Simulation summary

SrNb$_2$O$_5$ (I$\bar{4}$m2, tetragonal) / r2SCAN meta-GGA / total spin moment 0.00 μB/formula unit
BaZn$_2$P$_2$ (P6$_3$/mmc, hexagonal) / r2SCAN meta-GGA / magnetic moment per formula unit 0.00 μB
UPSe (P4/nmm, tetragonal) / r2SCAN meta-GGA / magnetic moment 2.50 μB/formula unit
FeCo$_3$Ge (R$\bar{3}$m, rhombohedral) / r2SCAN meta-GGA / magnetic moment per formula unit 7.27 μB
Y4AuTe3 (R-3m) / r²SCAN+rVV10 / magnetic moment 0.00 μB/formula unit
TiPdAs (P-62m) / r²SCAN+SOC (remark: other calculations of this phase find no net moment) / total spin moment 0.71 μB per formula unit
LaAuO$_3$ (C2/c, monoclinic) / HSE06 hybrid DFT / total spin moment 0.00 μB per formula unit
La$_6$Co$_{13}$In (I4/mcm, tetragonal) / r2SCAN meta-GGA / net magnetic moment 20.54 μB per formula unit